SrAu2(SO4)4 [Fddd, No. 70] was studied in r2SCAN, where its position of the strongest infrared absorption band equals 866 1/cm, its I_IR of the strongest band equals 4395 km/mol, its total infrared intensity equals 14666 km/mol and its highest polar LO phonon frequency equals 1357 1/cm.
Within HSE06+SOC, positive charge carriers (holes) in MgSn(BO3)2 [R-3, No. 148] is found to have an absolute Seebeck coefficient S(T = 900 K) at doping level N = 1e+18 cm⁻³ of 899 uV/K, an absolute Seebeck coefficient S(T = 900 K) at doping level N = 1e+19 cm⁻³ of 701 uV/K, an absolute Seebeck coefficient S(T = 900 K) at doping level N = 1e+20 cm⁻³ of 502 uV/K and an absolute Seebeck coefficient S(T = 900 K) at doping level N = 1e+21 cm⁻³ of 303 uV/K.
Within r2SCAN, Gd3ScO [Pm-3m, No. 221] is found to have a d ln μ/d ln V of the magnetic moment μ of 0.18 and an incompressibility K of 63.7 GPa.
Within r2SCAN+U, Li4CuOsO6 [C2, No. 5] is found to have a ⟨V_Bader⟩(Li) of 2.9 Å3, a ⟨V_Bader⟩(Cu) of 8.8 Å3, a ⟨V_Bader⟩(Os) of 9.8 Å3 and a ⟨V_Bader⟩(O) of 13.0 Å3.